{"compound": "ZrSeS", "space_group": "P3m1", "system": "300 K", "method": "r²SCAN+rVV10", "percentage ratio of third-order to harmonic forces under classical thermal sampling": 18, "four-phonon percentage of the total scattering rate of heat-carrying phonons": 7, "percent of lattice heat conduction due to interband phonon tunneling": 1}
{"compound": "Ca2Mg2CuP3", "space_group": "P63/mmc", "method": "r2SCAN meta-GGA", "vibrational free energy at 50 K [meV/atom]": 41, "vibrational free energy at 100 K [meV/atom]": 39, "vibrational free energy at 200 K [meV/atom]": 25, "vibrational free energy at 298 K [meV/atom]": 2, "vibrational free energy at 600 K [meV/atom]": -111, "vibrational free energy at 1000 K [meV/atom]": -319}
{"compound": "alpha-germanium selenide", "space_group": "Pnma", "system": "O-on-Se substitution, at the allowed chemical potentials that minimize its formation energy", "method": "r²SCAN+rVV10 with HSE06 band edges", "energy of formation for net charge 0 with the electron chemical potential at the VBM [eV]": 1.14, "energy of formation for net charge -1 with the electron chemical potential at the VBM [eV]": 2.55, "energy of formation for net charge -2 with the electron chemical potential at the VBM [eV]": 3.60}
{"compound": "Fr3PtO4", "space_group": "I4/mmm", "method": "r²SCAN + spin-orbit coupling", "Pt orbital moment for magnetization along the a axis [Bohr magnetons]": 0.154, "O orbital moment for magnetization along the a axis [Bohr magnetons]": 0.003}
{"compound": "Pb2TeO5", "space_group": "C2/c", "method": "r2SCAN meta-GGA", "powder d_eff [pm/V]": 0.00, "largest nonlinear optical coefficient d with fundamental and second harmonic polarised in the same direction [pm/V]": 0.00}
{"compound": "Sc4As3Se", "space_group": "Cmmm", "method": "r2SCAN meta-GGA", "elastic modulus c44 [GPa]": 51.0, "elastic modulus c55 [GPa]": 85.7, "elastic modulus c66 [GPa]": 51.2}
{"compound": "ordered Cs0.2Rb0.8Br", "space_group": "I4/mmm", "system": "(110) surface, slab thickness = 10.4 Å", "method": "HSE06 hybrid DFT", "calculated bandgap [eV]": 5.25}
{"compound": "SiO2 (silica)", "space_group": "P21/c", "system": "biaxially strained by -0.75% in the (100) plane", "method": "HSE06 hybrid DFT", "calculated bandgap [eV]": 7.42, "measured": "unstrained SiO2 (hexagonal, P3121): band gap 8.9 eV (direct)"}